Computed values

Rb<sub>2</sub>TeSe<sub>2</sub> (Imm2) by r2SCAN+rVV10 → electron effective mass along c 0.14 m_e, electron effective mass along a 0.42 m_e, m<sub>e</sub>* along b 3.6 m_e
In2WN4 (P4122) by r2SCAN → density 8.51 g/cm^3, energy relative to competing phases 165 meV atom⁻¹, cohesive energy 4.65 eV per atom
ScZrF<sub>6</sub> (Fm-3m) by r2SCAN → logarithmic volume derivative of the magnetic moment 0.12, bulk modulus −V(∂P/∂V) 93.4 GPa
molybdenum tetrasulfide (Cmmm) by HSE06 → calculated band-gap energy 0.00 eV [experimental value: MoS4 (amorphous): optical gap 1.55 eV (film, S/Mo ratio approximately 4, pulsed laser deposited, Tauc plot)]